DFT results

We ran DFT-r2SCAN on Bi3AuO7 [No. 20] and found that its DOS at EF is 0.15 per eV per atom.
We ran DFT-r2SCAN on EuRhAl4Si2 [No. 123] and found that its DOS at EF is 0.28 per eV per atom.
We ran DFT-r2SCAN on Sr2Au4Ga3Al [No. 115] and found that its DOS at EF is 0.41 per eV per atom.
We ran DFT-r2SCAN on ScZr2Co9 [No. 166] and found that its DOS at EF is 0.99 per eV per atom.